Computed values

At the r2SCAN+U level, CrGeVO6 (#102) shows a highest phonon frequency of 822 cm-1, a mean phonon frequency of 422 cm-1, a Debye temperature of the mean phonon frequency of 810 K, a widest phonon gap of 0 cm-1, a zero point energy of 78.5 meV/atom and an isochoric specific heat at 298 K of 0.583 J/(g K).
According to r2SCAN meta-GGA, Cu2ZnMnS4 (#121) has a highest phonon frequency of 353 cm-1, a mean phonon frequency of 203 cm-1, a Debye temperature of the mean phonon frequency of 388 K, a widest phonon gap of 51 cm-1, a zero point energy of 37.7 meV/atom and an isochoric specific heat at 298 K of 0.483 J/(g K).
According to r2SCAN meta-GGA, Bi2O3 (#114) has a highest phonon frequency of 653 cm-1, a highest longitudinal phonon frequency at gamma of 646 cm-1, a mean phonon frequency of 253 cm-1, a Debye temperature of the mean phonon frequency of 486 K, a widest phonon gap of 11 cm-1 and a zero point energy of 47.1 meV/atom. As measured, Bi2O3 (α, P21/c) has a Debye temperature of 316 K.
According to r2SCAN meta-GGA, AgCu2RuF8 (#2) (remark: may be too low, without LO-TO splitting) has a highest phonon frequency of 527 cm-1.